## corundum-type rhodium(III) oxide, biaxially strained by +0.8% in the (0001) plane
SevenNet-0+D3(BJ) (machine-learned potential) results
lowest ω_opt(Γ) (< 0 if imaginary): 118.2 1/cm

## Sb2AlNAs2 [#119]
PET-MAD-S 1.6 (machine-learned potential) results
remark: doubtful: it relaxed to a cell whose proportions differ from the given one's by over 8%
lowest ω_opt(Γ) (< 0 if imaginary): -189.8 1/cm

## wurtzite gallium arsenide
Tersoff (force field) results
lowest ω_opt(Γ) (< 0 if imaginary): 95.74 1/cm

## cuprite-type silver oxide, under 3 GPa pressure
DFT-PBEsol results
lowest ω_opt(Γ) (< 0 if imaginary): 43.24 1/cm

## Hf2TaNbC4 [#123]
DFT-PBEsol results
lowest ω_opt(Γ) (< 0 if imaginary): 116.9 1/cm
300 K lattice-scattering resistivity in the basal plane: 18.52 μΩ-cm
phonon-limited resistivity along the c axis at room temperature: 23.09 μΩ-cm
total EPC strength λ: 0.545
electron mean free path (EMFP) at room temperature: 6.598 nm

## alpha-quartz SiO2 [P3121], +3.6% uniaxial strain along [0001]
DFT-PBEsol results
lowest ω_opt(Γ) (< 0 if imaginary): 115.6 1/cm
direction-averaged lattice contribution to the thermal conductivity at room temperature: 3.914 W m-1 K-1
phonon thermal conductivity perpendicular to the c-axis at room temperature: 3.199 W m-1 K-1
lattice thermal conductivity κ_L along c at room temperature: 5.343 W m-1 K-1
lattice thermal conductivity (κ_xx + κ_yy + κ_zz)/3 at room temperature with one isotope per element: 3.922 W m-1 K-1
measured: unstrained SiO2 (quartz, P3121): thermal conductivity = 7.6 W/(m K) (293 K), thermal conductivity = 7.24 W/(m K) (single crystal, in the basal plane, 273 K), thermal conductivity = 12 W/(m K) (along c, normal conditions)

## stannite-type Cu2CdSiTe4, under 2 GPa pressure
DFT-PBEsol results
lowest ω_opt(Γ) (< 0 if imaginary): 37.29 1/cm

## TiSiC2 [#156]
PET-OMAD-S (machine-learned potential) results
lowest ω_opt(Γ) (< 0 if imaginary): 192.5 1/cm

## hcp Cd [P63/mmc], +0.8% uniaxial strain along [0001]
DFT-PBEsol results
lowest ω_opt(Γ) (< 0 if imaginary): 36.03 1/cm
300 K lattice-scattering resistivity in the basal plane: 10.04 μΩ-cm
phonon-limited resistivity along the c axis at room temperature: 15.51 μΩ-cm
total EPC strength λ: 0.695
electron mean free path (EMFP) at room temperature: 11.09 nm
measured: unstrained Cd (P63/mmc): resistivity = 6.8 μΩ cm (in the basal plane, 298 K); unstrained Cd (hcp, P63/mmc): resistivity = 7.79 μΩ cm (along c, 298 K), electron–phonon coupling constant = 0.38

## CdHgSe2 [#160]
PET-OMAD-S (machine-learned potential) results
lowest ω_opt(Γ) (< 0 if imaginary): 25.47 1/cm

## hexagonal lanthanum oxide [#164], biaxially strained by +1.2% in the (0001) plane
DFT-PBEsol results
lowest ω_opt(Γ) (< 0 if imaginary): 104.0 1/cm
direction-averaged lattice contribution to the thermal conductivity at room temperature: 3.351 W m-1 K-1
phonon thermal conductivity perpendicular to the c-axis at room temperature: 3.269 W m-1 K-1
lattice thermal conductivity κ_L along c at room temperature: 3.515 W m-1 K-1
lattice thermal conductivity (κ_xx + κ_yy + κ_zz)/3 at room temperature with one isotope per element: 3.352 W m-1 K-1

## LaLiSi3 [#107]
DFT-r2SCAN results
lowest ω_opt(Γ) (< 0 if imaginary): -96.84 1/cm